compound	symmetry	functional	rise of the phonon-limited resistivity with temperature at 300 K in r2SCAN, with any correction for spin-orbit coupling [% per K]
Ca5Ni2Sb	I4/mcm	Ziman's formula (on r²SCAN's electron-phonon coupling, with PBEsol's spin-orbit correction)	0.348